| Formula | Symmetry | Functional | Result | experiment |
|---|---|---|---|---|
| tetragonal KCu4Se3 | P4/mmm, #123 | r2SCAN+rVV10 | density 5.80 g/cm3; energy relative to competing phases 14 meV/atom; E_coh 3.64 eV/atom; DOS(E_F) 0.36 per eV per atom | - |
| tetragonal lithium gallium telluride (LiGaTe2) | P-42c, #112 | r2SCAN+D4 | density 4.70 g/cm3; energy relative to competing phases 15 meV/atom | - |
| Rb2CuInBr6 | Fm-3m | r2SCAN+rVV10 | density 4.61 g/cm3; E_coh 3.01 eV/atom | - |
| 1T-manganese disulfide | P-3m1, #164 | r2SCAN meta-GGA | density 3.38 g/cm3; E_coh 3.83 eV/atom | MnS2 (Pa-3): density = 3.46 g/cm³ |